First-principles data

La2NiZnSi2 in Pmm2 | OFR2 (remark: doubtful: it includes the strain energy of another functional's geometry) | E_form -0.72 eV atom⁻¹
SbAsSe₃ in P2₁/c, light: 638, lifetime: 1, gap: HSE06, bands: semilocal, electron mobility: 45, hole mobility: 70, shift: -0.06 | a photovoltaic cell's simulation (drift-diffusion from r2SCAN+rVV10 and HSE06, with an input set by hand) (remark: with an input set by hand) | ηPV (638 nm laser illumination) 26.3 % | open-circuit voltage under 638 nm laser illumination 1.00 V | Isc per watt of incident laser power at 638 nm 422 mA/W | PV cell fill factor under monochromatic laser light at 638 nm 62 %
Al₂MgSiN₄ in Pmn2₁ | hybrid DFT (HSE06) | average volume per atom 10.5 Å³ per atom
Cu(111) on Ta2O5(110) (B-type pentoxide structure) | r2SCAN+rVV10 (remark: this method failed a lab check: a work of adhesion's change between two substrates) | interfacial work of separation 1.04 J m⁻² | work of adhesion (limited to the metal's work of cohesion) 1.04 J m⁻² | θc 116 °